Simulation summary

According to rev-vdW-DF2, Pb4S2SeTe in Pm has a volume of the conventional unit cell (16 atoms) of 475.7 Å³.
According to r²SCAN, InCaSr2N3 in P4/mmm has a conventional cell volume (7 atoms) of 134.6 Å³.
At the PBEsol level, TaMo2 in P4/mmm shows a cell volume V (Z = 2) of 95.91 Å³.
According to r²SCAN, NaTiGeP3O12 in R-3 has a cell volume V (hexagonal axes, 108 atoms) of 1292 Å³.
At the PBEsol level, La2CuAl7 in P4mm shows a conventional cell volume of 199.3 Å³ and a number of atoms in the cell of 10.
At the revPBE+D3 level, holmium nitride in Fm-3m shows a unit cell volume (8 atoms) of 113.0 Å³ and a volume per atom of 14.12 Å³.
According to SevenNet-l3i5 (machine-learned potential), Sn3Pt12Cr in P4/mmm has a unit cell volume (Z = 1) of 262.4 Å³.
At the r²SCAN+D4 level, CuAg2SbSe4 in I-42m shows a volume of the unit cell of 406.5 Å³, a number of formula units Z of 2 and a volume per atom of 25.40 Å³.
At the r²SCAN level, Nb2AlC MAX phase in P63/mmc shows a cell volume V (8 atoms) of 116.3 Å³.
According to r²SCAN+rVV10, Cu2PdCl4 in P4/mcc has a cell volume (Z = 2) of 288.7 Å³.
According to r²SCAN, WTa6 in I4/mmm has a unit cell volume (Z = 2) of 248.6 Å³.
At the r²SCAN+rVV10 level, beta-V2O5 in P21/m shows a volume of the unit cell (14 atoms) of 156.0 Å³.
At the Stillinger-Weber (force field) level, Hg3CdSe2STe in Cm shows a unit cell volume of 457.4 Å³ and a number of formula units Z of 2.
At the PBEsol level, VPbAg2O4 in P-6m2 shows a unit cell volume of 124.1 Å³ and a number of atoms in the cell of 8.
At the r²SCAN level, Pr5Si3O9N3 in P63/m shows a cell volume (40 atoms) of 603.6 Å³.
At the TPSS level, VWIn in P3m1 shows a volume of the unit cell (Z = 1) of 48.90 Å³ and a volume per atom of 16.30 Å³.
According to r²SCAN, KAg3SnS4 in I222 has a unit cell volume of 413.1 Å³ and a number of formula units Z of 2.
According to rVV10, TaHf2S3Te3 in P3m1 has a unit cell volume of 230.8 Å³ and a number of atoms in the cell of 9.
According to r²SCAN+rVV10, Bi5La3O8I4Cl4 in P4mm has a volume of the unit cell (Z = 1) of 524.4 Å³.
According to SevenNet-l3i5+D3(BJ) (machine-learned potential), AcCsO2 in P63/mmc has a conventional cell volume (8 atoms) of 177.1 Å³.
According to r²SCAN, ZnCd3Ti4B7 in P-3m1 has a conventional cell volume (Z = 4) of 715.2 Å³ and a volume per atom of 11.92 Å³.
At the r²SCAN level, MnNpB4 in Cmmm shows a unit cell volume of 234.2 Å³ and a number of formula units Z of 4.
According to PET-MAD-S 1.6 (machine-learned potential), La2Zn2AsSbO2 in P4mm has a conventional cell volume (8 atoms) of 161.5 Å³ and a volume per atom of 20.18 Å³.
At the PBE+U level, NiBa3Ge5O14 in P321 shows a conventional cell volume (Z = 1) of 341.3 Å³ and a volume per atom of 14.84 Å³.